{"formula": "Cu5Os", "sg": "Cmmm", "xc": "r²SCAN", "conventional cell volume [Å³]": 143.6, "number of formula units Z": 2, "volume per atom [Å³]": 11.97}
{"formula": "Pb3C2Ge", "sg": "Imm2", "xc": "rev-vdW-DF2", "unit cell volume [Å³]": 276.0, "number of atoms in the cell": 12, "volume per atom [Å³]": 23.00}
{"formula": "YRbSTe", "sg": "R3m", "xc": "PET-MAD-S 1.6 (machine-learned potential)", "unit cell volume (hexagonal axes, Z = 3) [Å³]": 384.5}
{"formula": "Ga3AgZr2", "sg": "Cm", "xc": "r²SCAN", "cell volume V [Å³]": 214.6, "number of formula units Z": 2, "volume per atom [Å³]": 17.88}
{"formula": "PdFeBi2O6", "sg": "Pc", "xc": "r2SCAN+U+rVV10", "cell volume V [Å³]": 513.6, "number of formula units Z": 4}
{"formula": "GaPt3Ca2", "sg": "R-3m", "xc": "r²SCAN", "unit cell volume (hexagonal axes, Z = 3) [Å³]": 333.0}
{"formula": "WNb2", "sg": "I4/mmm", "xc": "mBEEF", "unit cell volume [Å³]": 100.3, "number of formula units Z": 2}
{"formula": "zinc-blende SiGe", "sg": "F-43m", "xc": "PET-MAD-S 1.6 (machine-learned potential)", "unit cell volume [Å³]": 171.3, "number of formula units Z": 4, "volume per atom [Å³]": 21.41}
{"formula": "AgGaAl2S5", "sg": "P21", "xc": "HSE", "unit cell volume (18 atoms) [Å³]": 392.0}
{"formula": "Bi2CrO6", "sg": "I-42m", "xc": "MACE-MPA-0 (machine-learned potential)", "unit cell volume (Z = 2) [Å³]": 277.5, "volume per atom [Å³]": 15.42}
{"formula": "AgCaAsS3", "sg": "P213", "xc": "r²SCAN", "cell volume (24 atoms) [Å³]": 617.5}
{"formula": "Al2O3 (aluminium oxide)", "sg": "R3m", "xc": "CHGNet 0.3.0 (machine-learned potential)", "cell volume V (hexagonal axes) [Å³]": 139.3, "number of atoms in the cell": 15}